First-principles data

Formula, Symmetry, System, Theory, Energy relative to the unstrained cell [meV/atom], "Mean in-plane stress, positive in tension [GPa]"
Co6Ge4Si2Zr, P-6m2, (0001) in-plane biaxial strain of +2%, PET-OMat-S (machine-learned potential), 10.60, 6.281